Calculated properties

With r2SCAN meta-GGA, we obtain for Ni2RuRh2 in P-3m1 a total magnetic moment per atom of 0.00 μB per atom.
Calculations on a Cu_{Ti} center in non-crystalline TiO (atomic ratio Ti:O = 33.3:66.7) (site-averaged) with r2SCAN meta-GGA (remark: the same calculation in HSE06 failed its lab check; a learned potential made the glass) yield a (2−/−) charge transition level above the VBM of 1.09 eV and a (3−/2−) charge transition level above the VBM of 2.56 eV.
With r2SCAN meta-GGA, we obtain for ZrTa4Nb5 in P4/mmm an average volume per atom of 18.5 Å3/atom.
Calculations on La3NiPd2 in P21/m with r2SCAN meta-GGA yield an interband imaginary permittivity ε″ at 3 eV of 12 and an interband imaginary permittivity ε″ at 5 eV of 6.6.